{"compound": "NbTe16Se7O56", "space_group": "Cm", "method": "HSE06+D3", "magnetization M [μB/atom]": 0.00}
{"compound": "Ti3GaO6", "space_group": "R3", "method": "rVV10", "magnetization M [μB/atom]": 0.28}
{"compound": "C10H18MnN4O10", "space_group": "C2/m", "method": "r2SCAN+U+rVV10", "magnetization M [μB/atom]": 0.12}
{"compound": "GdCu", "space_group": "Pm-3m", "system": "(110) face, 7.3 Å thick film", "method": "HSE06 hybrid DFT", "magnetization M [μB/atom]": 3.92}
{"compound": "SrCo3O6", "space_group": "C2/m", "method": "r2SCAN+U", "magnetization M [μB/atom]": 0.00}
{"compound": "Ba2(O2)F2", "space_group": "C2/m", "method": "r2SCAN meta-GGA", "magnetization M [μB/atom]": 0.00}
{"compound": "CrHf3Se8", "space_group": "R-3m", "method": "r2SCAN+rVV10", "magnetization M [μB/atom]": 0.00}
{"compound": "NbWO4", "space_group": "P-1", "method": "r2SCAN meta-GGA", "magnetization M [μB/atom]": 0.00}